Computed values

* beta-thorium(IV) chloride: r2SCAN+rVV10 Cl quadrupolar coupling constant CQ (absolute value) 10.9 MHz, Cl NQR frequency ν_NQR (highest line) 5.45 MHz